La2BaO2 (space group I4/mmm) | HSE06 | lowest ω_opt(Γ) (< 0 if imaginary) 15.87 cm-1
PtCuAgO4 (space group Imma) | r2SCAN+U | zz component of the Ag electric-field-gradient tensor in its principal axis system 5.68 ×10²¹ V/m² | silver electric field gradient (EFG) asymmetry parameter 0.22 | zz component of the Cu electric-field-gradient tensor in its principal axis system -11.9 ×10²¹ V/m² | copper electric field gradient (EFG) asymmetry parameter 0.25 | magnitude of the Cu quadrupole coupling constant 63.2 MHz | highest zero-field quadrupole resonance frequency of the Cu nuclei 31.9 MHz
(102)-oriented TaCuS3 surface (space group Pnma), top layer Cu, then S, S, S, Ta, Ta, S and Cu | r2SCAN | shift of the outer Cu atoms toward the vacuum, relative to the slab midplane -0.25 Å
cubic LaRu2(110)/rhombohedral BiFeO3(11-20) stack | r2SCAN+rVV10 (remark: this method failed a lab check: work of separation) | ideal work of separation (W_sep) 3.23 J/m2
Mg4Y2C3Se (space group P21/m) | r2SCAN | formation energy per atom -0.42 eV atom⁻¹
C16H14N4O2S (space group P-1) | r2SCAN+rVV10 | CBM effective mass 7.50 m0
TiLiSi2O6 clinopyroxene (space group C2/c) | HSE06 | largest magnitude of the magnetisation integrated over one Ti-centred atomic sphere 0.70 μ_B
VPt4Cu4La16Ba7O40 (space group C2) | r2SCAN+U | incompressibility 117 GPa